Calculated properties

At the r2SCAN+rVV10 level, Ba5Bi3F [I4/mcm] (at 300 K) shows a lattice thermal conductivity (a) of 0.49 W/(m K), a lattice thermal conductivity (b) of 0.49 W/(m K) and a lattice thermal conductivity (c) of 0.44 W/(m K). According to DFT (r2SCAN), BaSi2B2O8 [Pnma] (at 600 K) has a lattice thermal conductivity (a) of 2.2 W/(m K), a lattice thermal conductivity (b) of 3.6 W/(m K) and a lattice thermal conductivity (c) of 2.5 W/(m K).